First-principles data

AlV4CuTe8 [P-42m, no. 111]; PET-OMat-S (machine-learned potential) (remark: without LO-TO splitting); highest zone-center phonon 284 cm-1
CuRh3Y4 [P4/mmm, no. 123]; r2SCAN; colour CIELAB (L*) 72; colour CIELAB (a*) 6; colour CIELAB (b*) 6; colour CIELAB (C*) 9
CaMnF5 [C2/c], (11-2) surface, ending in F over F and F, from the bulk band edges; HSE06; surface ionization energy 8.58 eV
MgCaBa2 [P4/mmm, no. 123]; r2SCAN; bulk modulus 14 GPa